Within r²SCAN with HSE06 band edges, the S self-interstitial ($\mathrm{S_{i}}$) in rhombohedral ordered ZnSe$_{0.25}$S$_{0.75}$ (R3m) is found to have a zero-phonon transition energy for electron capture by the q = +1 defect of 2.53 eV, a structural relaxation energy after a defect of charge +1 captures an electron of 0.34 eV, a mean phonon energy of the q → q − 1 electron-capture transition with q = +1 of 33 meV, a lower limit on the Huang–Rhys factor for electron capture by a center of charge +1 of 10.4, a classical activation energy for non-radiative electron capture by a centre of charge +1 of 3.48 eV and a luminescence peak if a centre of charge +1 captures an electron radiatively of 2.19 eV.
Al on Li's site in Cs2LiAl3F12 (R-3m) was studied in r²SCAN with HSE06 band edges (remark: further charges may be stable), where its E$_{ZPL}$ (hole capture, initial charge 0) equals 7.82 eV, its Franck-Condon shift d$_{FC}$ for capture of a hole by a center of charge 0 equals 2.11 eV, its mean phonon energy ħω for hole capture at q = 0 equals 55 meV, its lower bound on the Huang–Rhys factor S for hole capture in charge state 0 equals 38.7, its classical hole capture barrier (q = 0) equals 3.86 eV and its peak emission energy E$_{em}$ for hole capture at charge 0 (if radiative) equals 5.71 eV.
Ag on Si's site in diamond cubic Si (Fd-3m) was studied in r²SCAN with HSE06 band edges, where its zero-phonon transition energy for electron capture by the q = +1 defect equals 0.68 eV, its structural relaxation energy after a defect of charge +1 captures an electron equals 0.12 eV, its mean phonon energy of the q → q − 1 electron-capture transition with q = +1 equals 36 meV, its lower limit on the Huang–Rhys factor for electron capture by a center of charge +1 equals 3.4, its classical activation energy for non-radiative electron capture by a centre of charge +1 equals 0.65 eV and its luminescence peak if a centre of charge +1 captures an electron radiatively equals 0.56 eV.
Within r²SCAN with HSE06 band edges, Na replacing Sr ($\mathrm{Na_{Sr}}$) in tetragonal Li$_2$SrGeS$_4$ (I$\bar{4}$2m) is found to have a zero-phonon transition energy for electron capture by the q = 0 defect of 2.84 eV, a structural relaxation energy after a defect of charge 0 captures an electron of 0.73 eV, a mean phonon energy of the q → q − 1 electron-capture transition with q = 0 of 33 meV, a lower limit on the Huang–Rhys factor for electron capture by a center of charge 0 of 22.3, a classical activation energy for non-radiative electron capture by a centre of charge 0 of 1.52 eV and a luminescence peak if a centre of charge 0 captures an electron radiatively of 2.11 eV.
An Ag vacancy ($\mathrm{V_{Ag}}$) in tetragonal K$_5$AgO$_2$S (P4/mmm) was studied in r²SCAN+rVV10 with HSE06 band edges, where its E$_{ZPL}$ (hole capture, initial charge -1) equals 1.59 eV, its Franck-Condon shift d$_{FC}$ for capture of a hole by a center of charge -1 equals 0.56 eV, its mean phonon energy ħω for hole capture at q = -1 equals 29 meV, its lower bound on the Huang–Rhys factor S for hole capture in charge state -1 equals 19.3, its classical hole capture barrier (q = -1) equals 0.46 eV and its peak emission energy E$_{em}$ for hole capture at charge -1 (if radiative) equals 1.02 eV.
N replacing O ($\mathrm{N_{O}}$) in tetragonal PdB$_2$O$_4$ (I$\bar{4}$2d) (Wyckoff 16e, x = 0.07, y = 0.66, z = 0.25) was studied in r²SCAN with HSE06 band edges, where its E$_{ZPL}$ (hole capture, initial charge -1) equals 2.30 eV, its Franck-Condon shift d$_{FC}$ for capture of a hole by a center of charge -1 equals 0.49 eV, its mean phonon energy ħω for hole capture at q = -1 equals 108 meV, its lower bound on the Huang–Rhys factor S for hole capture in charge state -1 equals 4.6, its classical hole capture barrier (q = -1) equals 1.65 eV and its peak emission energy E$_{em}$ for hole capture at charge -1 (if radiative) equals 1.81 eV.
Gd replacing Pb ($\mathrm{Gd_{Pb}}$) in triclinic ordered PbZr$_{0.75}$Ti$_{0.25}$O$_3$ (P1) (Wyckoff position 1a (0, 0, 0)) was studied in r²SCAN with HSE06 band edges (remark: further charges may be stable), where its E$_{ZPL}$ (hole capture, initial charge 0) equals 3.21 eV, its Franck-Condon shift d$_{FC}$ for capture of a hole by a center of charge 0 equals 0.83 eV, its mean phonon energy ħω for hole capture at q = 0 equals 71 meV, its lower bound on the Huang–Rhys factor S for hole capture in charge state 0 equals 11.6, its classical hole capture barrier (q = 0) equals 1.71 eV and its peak emission energy E$_{em}$ for hole capture at charge 0 (if radiative) equals 2.38 eV.
Within r²SCAN with HSE06 band edges, an O vacancy ($\mathrm{V_{O}}$) in tetragonal ordered Hf$_{0.5}$Ti$_{0.5}$O$_2$ (I$\bar{4}$m2) (Wyckoff 4e, x = 0, y = 0, z = 0.21) (remark: further charges may be stable; By its imaginary polar vibration the perfect crystal would distort at 0 K, and these numbers are for the undistorted form) is found to have an E$_{ZPL}$ (hole capture, initial charge +1) of 3.48 eV, a Franck-Condon shift d$_{FC}$ for capture of a hole by a center of charge +1 of 0.95 eV, a mean phonon energy ħω for hole capture at q = +1 of 75 meV, a lower bound on the Huang–Rhys factor S for hole capture in charge state +1 of 12.7, a classical hole capture barrier (q = +1) of 1.68 eV and a peak emission energy E$_{em}$ for hole capture at charge +1 (if radiative) of 2.53 eV.
The Sr self-interstitial ($\mathrm{Sr_{i}}$) in orthorhombic Sr$_2$PO$_3$N (Pnma) was studied in r²SCAN with HSE06 band edges (remark: further charges may be stable), where its E$_{ZPL}$ (hole capture, initial charge +1) equals 3.91 eV, its Franck-Condon shift d$_{FC}$ for capture of a hole by a center of charge +1 equals 0.76 eV, its mean phonon energy ħω for hole capture at q = +1 equals 54 meV, its classical hole capture barrier (q = +1) equals 3.23 eV, its peak emission energy E$_{em}$ for hole capture at charge +1 (if radiative) equals 3.14 eV and its PL FWHM (300 K, hole capture, initial charge +1) equals 0.54 eV.
P replacing S ($\mathrm{P_{S}}$) in monoclinic AsS$_2$ (P2$_1$) (Wyckoff position 2a (0.4, 0.82, 0.25)) was studied in r²SCAN+rVV10 with HSE06 band edges (remark: further charges may be stable), where its zero-phonon transition energy for electron capture by the q = 0 defect equals 1.37 eV, its structural relaxation energy after a defect of charge 0 captures an electron equals 0.60 eV, its mean phonon energy of the q → q − 1 electron-capture transition with q = 0 equals 21 meV, its lower limit on the Huang–Rhys factor for electron capture by a center of charge 0 equals 28.7, its classical activation energy for non-radiative electron capture by a centre of charge 0 equals 0.25 eV and its luminescence peak if a centre of charge 0 captures an electron radiatively equals 0.77 eV.
N replacing O ($\mathrm{N_{O}}$) in triclinic magnesium pyrovanadate (P$\bar{1}$) (Wyckoff position 2i (0.29, 0.58, 0.04)) was studied in r²SCAN with HSE06 band edges (remark: further charges may be stable), where its zero-phonon transition energy for electron capture by the q = 0 defect equals 2.44 eV, its structural relaxation energy after a defect of charge 0 captures an electron equals 1.13 eV, its mean phonon energy of the q → q − 1 electron-capture transition with q = 0 equals 70 meV, its lower limit on the Huang–Rhys factor for electron capture by a center of charge 0 equals 16.1, its classical activation energy for non-radiative electron capture by a centre of charge 0 equals 0.38 eV and its luminescence peak if a centre of charge 0 captures an electron radiatively equals 1.31 eV.
Interstitial H in chalcopyrite BeSnAs2 (I-42d) was studied in r²SCAN with HSE06 band edges, where its zero-phonon transition energy for electron capture by the q = 0 defect equals 0.85 eV, its structural relaxation energy after a defect of charge 0 captures an electron equals 0.25 eV, its mean phonon energy of the q → q − 1 electron-capture transition with q = 0 equals 103 meV, its classical activation energy for non-radiative electron capture by a centre of charge 0 equals 0.37 eV, its luminescence peak if a centre of charge 0 captures an electron radiatively equals 0.60 eV and its PL band width W(300 K) for electron capture by the 0 state equals 0.39 eV.
Within r²SCAN with HSE06 band edges, a praseodymium substitutional on indium in corundum-type indium(III) oxide is found to have a zero-phonon transition energy for electron capture by the q = +1 defect of 2.22 eV, a structural relaxation energy after a defect of charge +1 captures an electron of 0.82 eV, a mean phonon energy of the q → q − 1 electron-capture transition with q = +1 of 54 meV, a lower limit on the Huang–Rhys factor for electron capture by a center of charge +1 of 15.0, a classical activation energy for non-radiative electron capture by a centre of charge +1 of 0.60 eV and a luminescence peak if a centre of charge +1 captures an electron radiatively of 1.40 eV.
Within r²SCAN with HSE06 band edges, N replacing Se ($\mathrm{N_{Se}}$) in trigonal lanthanum oxyselenide (P$\bar{3}$m1) is found to have a zero-phonon transition energy for electron capture by the q = 0 defect of 2.33 eV, a structural relaxation energy after a defect of charge 0 captures an electron of 0.86 eV, a mean phonon energy of the q → q − 1 electron-capture transition with q = 0 of 32 meV, a lower limit on the Huang–Rhys factor for electron capture by a center of charge 0 of 26.8, a classical activation energy for non-radiative electron capture by a centre of charge 0 of 0.63 eV and a luminescence peak if a centre of charge 0 captures an electron radiatively of 1.47 eV.
A Ta-on-Cd antisite ($\mathrm{Ta_{Cd}}$) in trigonal barium cadmium tantalate (P$\bar{3}$m1) was studied in r²SCAN with HSE06 band edges (remark: further charges may be stable), where its E$_{ZPL}$ (hole capture, initial charge +2) equals 4.39 eV, its Franck-Condon shift d$_{FC}$ for capture of a hole by a center of charge +2 equals 0.97 eV, its mean phonon energy ħω for hole capture at q = +2 equals 75 meV, its lower bound on the Huang–Rhys factor S for hole capture in charge state +2 equals 13.0, its classical hole capture barrier (q = +2) equals 3.02 eV and its peak emission energy E$_{em}$ for hole capture at charge +2 (if radiative) equals 3.42 eV.
Within r²SCAN with HSE06 band edges, P replacing Si ($\mathrm{P_{Si}}$) in trigonal ordered Ge$_{0.5}$Si$_{0.5}$O$_2$ (P3$_1$21) is found to have an E$_{ZPL}$ (hole capture, initial charge -1) of 5.25 eV, a Franck-Condon shift d$_{FC}$ for capture of a hole by a center of charge -1 of 2.85 eV, a mean phonon energy ħω for hole capture at q = -1 of 50 meV, a classical hole capture barrier (q = -1) of 0.50 eV, a peak emission energy E$_{em}$ for hole capture at charge -1 (if radiative) of 2.40 eV and a PL FWHM (300 K, hole capture, initial charge -1) of 1.03 eV.
Within r²SCAN with HSE06 band edges, a F vacancy ($\mathrm{V_{F}}$) in rhombohedral ScRhF$_6$ (R$\bar{3}$) is found to have a zero-phonon transition energy for electron capture by the q = +1 defect of 2.69 eV, a structural relaxation energy after a defect of charge +1 captures an electron of 1.26 eV, a mean phonon energy of the q → q − 1 electron-capture transition with q = +1 of 62 meV, a lower limit on the Huang–Rhys factor for electron capture by a center of charge +1 of 20.4, a classical activation energy for non-radiative electron capture by a centre of charge +1 of 0.41 eV and a luminescence peak if a centre of charge +1 captures an electron radiatively of 1.43 eV.
Within r²SCAN with HSE06 band edges, S replacing N ($\mathrm{S_{N}}$) in orthorhombic Ba$_2$VN$_3$ (Cmce) (8f site at (0, 0.1, 0.37)) (remark: further charges may be stable) is found to have an E$_{ZPL}$ (hole capture, initial charge 0) of 1.99 eV, a Franck-Condon shift d$_{FC}$ for capture of a hole by a center of charge 0 of 0.39 eV, a mean phonon energy ħω for hole capture at q = 0 of 84 meV, a lower bound on the Huang–Rhys factor S for hole capture in charge state 0 of 4.6, a classical hole capture barrier (q = 0) of 1.64 eV and a peak emission energy E$_{em}$ for hole capture at charge 0 (if radiative) of 1.60 eV.
Within r²SCAN with HSE06 band edges, the F self-interstitial ($\mathrm{F_{i}}$) in α-gallium(III) fluoride is found to have a zero-phonon transition energy for electron capture by the q = 0 defect of 3.91 eV, a structural relaxation energy after a defect of charge 0 captures an electron of 3.36 eV, a mean phonon energy of the q → q − 1 electron-capture transition with q = 0 of 36 meV, a lower limit on the Huang–Rhys factor for electron capture by a center of charge 0 of 94.7 and a classical activation energy for non-radiative electron capture by a centre of charge 0 of 0.02 eV.
Within r²SCAN with HSE06 band edges, the Hf self-interstitial ($\mathrm{Hf_{i}}$) in rutile hafnium(IV) oxide (P4$_2$/mnm) (remark: further charges may be stable) is found to have an E$_{ZPL}$ (hole capture, initial charge +3) of 3.81 eV, a Franck-Condon shift d$_{FC}$ for capture of a hole by a center of charge +3 of 0.97 eV, a mean phonon energy ħω for hole capture at q = +3 of 66 meV, a lower bound on the Huang–Rhys factor S for hole capture in charge state +3 of 14.7, a classical hole capture barrier (q = +3) of 2.06 eV and a peak emission energy E$_{em}$ for hole capture at charge +3 (if radiative) of 2.83 eV.
V on Ge's site in GeSi3O8 (P3221) was studied in r²SCAN with HSE06 band edges, where its zero-phonon transition energy for electron capture by the q = +1 defect equals 3.59 eV, its structural relaxation energy after a defect of charge +1 captures an electron equals 1.06 eV, its mean phonon energy of the q → q − 1 electron-capture transition with q = +1 equals 120 meV, its lower limit on the Huang–Rhys factor for electron capture by a center of charge +1 equals 8.9, its classical activation energy for non-radiative electron capture by a centre of charge +1 equals 1.51 eV and its luminescence peak if a centre of charge +1 captures an electron radiatively equals 2.53 eV.
The O self-interstitial ($\mathrm{O_{i}}$) in K2NiF4-type calcium orthosilicate was studied in r²SCAN with HSE06 band edges, where its E$_{ZPL}$ (hole capture, initial charge -1) equals 3.13 eV, its Franck-Condon shift d$_{FC}$ for capture of a hole by a center of charge -1 equals 2.31 eV, its mean phonon energy ħω for hole capture at q = -1 equals 32 meV, its lower bound on the Huang–Rhys factor S for hole capture in charge state -1 equals 72.9 and its classical hole capture barrier (q = -1) equals 0.07 eV.
Within r²SCAN+rVV10 with HSE06 band edges, Br replacing Se ($\mathrm{Br_{Se}}$) in tetragonal Ba$_2$TeSe$_2$ (I4/mmm) is found to have an E$_{ZPL}$ (hole capture, initial charge 0) of 0.95 eV, a Franck-Condon shift d$_{FC}$ for capture of a hole by a center of charge 0 of 0.85 eV, a mean phonon energy ħω for hole capture at q = 0 of 16 meV, a lower bound on the Huang–Rhys factor S for hole capture in charge state 0 of 51.6 and a classical hole capture barrier (q = 0) of 0.00 eV.
Within r²SCAN with HSE06 band edges, Ho on Na's site in Na4MgTeO6 (C2) (site 2b at 0 0.16 0.5) (remark: further charges may be stable) is found to have an E$_{ZPL}$ (hole capture, initial charge 0) of 3.38 eV, a Franck-Condon shift d$_{FC}$ for capture of a hole by a center of charge 0 of 1.10 eV, a mean phonon energy ħω for hole capture at q = 0 of 60 meV, a lower bound on the Huang–Rhys factor S for hole capture in charge state 0 of 18.4, a classical hole capture barrier (q = 0) of 1.17 eV and a peak emission energy E$_{em}$ for hole capture at charge 0 (if radiative) of 2.27 eV.